DFT results

## Ba2BiFeO6 in No. 225
r²SCAN+U results
magnetic moment per formula unit: 0.00 μB

## SrIn4 in No. 139
r2SCAN results
magnetic moment per formula unit: 0.00 μB

## CsCrP2Se2S5 in C2
r²SCAN+rVV10 results
magnetic moment per formula unit: 0.00 μB

## Ag5Se3 in C2/m
r2SCAN results
magnetic moment per formula unit: 0.00 μB